First-principles data

1. KCo4(PO4)3 (No. 58): harmonic phonons (r2SCAN+U, with PBEsol+U's Born charges) centroid of the r2SCAN+U phonon DOS 443 cm⁻¹, highest r2SCAN+U phonon frequency 1204 cm⁻¹, E_ZPE (r²SCAN+U) 82.4 meV atom⁻¹, phonon heat capacity at 298 K in the harmonic approximation (r2SCAN+U) 346 J/(mol K)